First-principles data

When InGeS3 (P-31m) is calculated with r²SCAN and r²SCAN+rVV10, the εs is 11.8. When Cd2Ru(CN)6 (P-31m) is calculated with r2SCAN, the εs is 6.8.